Simulation summary

Calculations on iron incorporated on the palladium sublattice in CsCl-type InPd (doped with 25% iron) with PBEsol+DMFT yield a largest lasting magnetic moment of any d shell in the paramagnetic regime of 1.880 μB and an instantaneous d-shell moment (maximum over sites) of 2.312 μB.

With PBEsol+DMFT, we obtain for orthorhombic AlCo₆Mn₅ (Cmmm) a largest lasting magnetic moment of any d shell in the paramagnetic regime of 3.172 μB and an instantaneous d-shell moment (maximum over sites) of 3.412 μB.

Calculations on orthorhombic CrO₄ScZn (Imma) with PBEsol+DMFT yield a largest lasting magnetic moment of any d shell in the paramagnetic regime of 2.905 μB and an instantaneous d-shell moment (maximum over sites) of 3.049 μB.

Calculations on monoclinic HfSe₆V₂ (C2/m) (at the lattice parameters of HfPt₂Se₆) with PBEsol+DMFT yield a largest lasting magnetic moment of any d shell in the paramagnetic regime of 1.189 μB, an instantaneous d-shell moment (maximum over sites) of 2.050 μB and a m*/m_band of 2.150.

With PBEsol+DMFT, we obtain for cubic AlCrFeRu (F4̄3m) a largest lasting magnetic moment of any d shell in the paramagnetic regime of 1.025 μB, an instantaneous d-shell moment (maximum over sites) of 2.187 μB and a m*/m_band of 1.964.